{"compound": "AcF2I", "space_group": "P-3m1", "method": "r2SCAN+rVV10", "hole effective mass mh* in the (001) plane [m_0]": 1.3}
{"compound": "r-BN", "method": "GFN1-xTB (tight binding)", "lowest ω_opt(Γ) (< 0 if imaginary) [cm^-1]": 635.3}
{"compound": "Ge3Ni5U", "space_group": "Pnma", "method": "r²SCAN", "Fermi-level density of states g(EF) in the presence of SOC [per eV per atom]": 0.72}
{"compound": "PbAl2HfO6", "space_group": "Amm2", "method": "HSE06+BSE", "binding energy of the lowest zero-momentum exciton [eV]": 0.601, "energy of the lowest optically active exciton [eV]": 4.197, "absorption edge at α = 10 μm⁻¹ [eV]": 4.095, "spectral reflectance at 589 nm [%]": 14.05, "RI at 589 nm": 2.199}
{"compound": "CIn2Y6", "space_group": "Fm-3m", "method": "r²SCAN", "C11 [GPa]": 108, "C12 [GPa]": 36.4, "C44 [GPa]": 50.4}
{"compound": "ordered Sr0.5Ca0.5Te0.5Se0.5", "space_group": "R3m", "method": "r2SCAN + SOC", "intrinsic Saa(900 K) [μV/K]": -271, "Seebeck coefficient Sc of the undoped material at 900 K [μV/K]": -652}
{"compound": "Cu5FeO4", "space_group": "I-4m2", "method": "HSE", "calculated minimum vertical gap between the valence and conduction bands [eV]": 2.50, "mass per unit volume [g cm⁻³]": 4.05, "signed distance to the hull of all other phases (positive above) [meV per atom]": 121}
{"compound": "Ta3Mo on amorphous SiO2", "method": "r2SCAN with HSE06 band edges", "remark": "a learned potential made the glass; doubtful", "p-type barrier height [eV]": 5.26}
{"compound": "CaN4TcZn2", "space_group": "Pmn2_1", "method": "r²SCAN", "nearest-neighbour bond length d(Tc–N) [Å]": 1.84, "nearest-neighbour bond length d(Zn–N) [Å]": 2.02, "nearest-neighbour bond length d(Ca–N) [Å]": 2.33}
{"compound": "BaSr3ZnAu", "space_group": "Pmm2", "method": "GGA-PBEsol", "V/N [Å^3/atom]": 37.7}
{"compound": "ScTa2S6", "space_group": "C2/m", "method": "r2SCAN+rVV10", "total magnetic moment per atom [μ_B/atom]": 0.00}
{"compound": "MgO4Rb2Si", "space_group": "I-42m", "method": "GGA-PBEsol", "remark": "doubtful", "mh* (harmonic average over directions) [m_0]": 3.973}
{"compound": "AgAlTeSe", "space_group": "I212121", "system": "N on Te's site, in the growth that favours it most", "method": "r2SCAN+rVV10 with HSE06 band edges", "defect formation energy at mid-gap [eV]": 2.62}
{"compound": "GaN covered by a-Ti0.5Zr0.5O1.45N0.36", "method": "r2SCAN with hybrid band edges", "remark": "a learned potential made the glass; this method failed a lab check: barrier for electrons", "conduction band offset (CBO, Ti0.5Zr0.5O1.45N0.36 minus GaN) [eV]": 0.768}
{"compound": "TiRh5", "space_group": "Cmmm", "method": "HISS", "lowest ω_opt(Γ) (< 0 if imaginary) [cm^-1]": 136.0}
{"compound": "FeN", "space_group": "Pmmn", "method": "HSE", "calculated minimum vertical gap between the valence and conduction bands [eV]": 2.04}
{"compound": "BNiO5Rh", "space_group": "P-1", "method": "HSE", "calculated band gap in one spin channel [eV]": 1.47}
{"compound": "interface between VFe and β-Ga2O3(010)", "method": "r2SCAN with HSE06 band edges", "remark": "this method failed its lab check", "n-type barrier height [eV]": 0.71, "p-type barrier height [eV]": 3.47}
{"compound": "Ba2Au4InGa3", "space_group": "P-4m2", "method": "r²SCAN", "mass per unit volume [g cm⁻³]": 9.73}
{"compound": "monoclinic Ga2O3", "system": "In–Si complex (In(Ga)–Si(Ga))", "method": "r²SCAN", "binding energy (energy cost of separating the pair) for (In(Ga)-Si(Ga))^{+} from In(Ga)^{0} + Si(Ga)^{+} [eV]": 0.08}
{"compound": "Cl8CsFe2Y", "space_group": "P-1", "method": "HSE", "maximum magnitude of the atomic-sphere moment μ(Fe) [μ_B]": 3.46}
{"compound": "BiCaO3", "space_group": "Pnma", "method": "r²SCAN", "per-atom electron population of the occupied Bi(6s) states": 1.4, "centre of gravity of the occupied Bi 6s states with respect to the Fermi energy [eV]": -8.83, "per-atom electron population of the occupied Bi(6p) states": 1.3, "centre of gravity of the occupied Bi 6p states with respect to the Fermi energy [eV]": -3.86, "per-atom electron population of the occupied O(2p) states": 5.1, "centre of gravity of the occupied O 2p states with respect to the Fermi energy [eV]": -2.39}
{"compound": "Mn2Ni15Sr2", "space_group": "R-3m", "method": "r2SCAN + SOC", "magneto-crystalline anisotropy energy density K_MCA [MJ/m³]": 1.40, "anisotropy energy E_ani [meV per magnetic atom]": 0.13, "μ₀H_a [T]": 4.6, "dimensionless magnetic hardness (κ)": 1.75, "upper limit of the energy product [kJ/m³]": 114, "spin magnetisation [T]": 0.76}
{"compound": "CuSc2Zr(100) surface", "space_group": "P4/mmm", "system": "top layer a half-occupied layer of Sc, then ZrCu", "method": "r²SCAN", "surface energy σ [J m-2]": 1.69}